{"compound": "BiAsSe3", "space_group": "R3m", "method": "rev-vdW-DF2", "vacuum level offset ΔE_vac between the two sides of an isolated layer [eV]": 0.06}
{"compound": "wurtzite aluminum arsenide", "space_group": "P6_3mc", "system": "at the lattice parameters of GaAs", "method": "PBE", "softest optical mode frequency at q = 0 (negative if unstable) [cm^-1]": 72.29}
{"compound": "Li2CaAl", "space_group": "Fm-3m", "method": "anisotropic Eliashberg theory in PBEsol", "superconducting transition temperature from anisotropic Eliashberg theory [K]": 1.7}
{"compound": "Ca2Fe2N3", "space_group": "C2/m", "method": "r²SCANh", "band gap calculated with the r2SCANh hybrid functional [eV]": 1.36, "r²SCANh direct–fundamental gap difference [eV]": 0.23}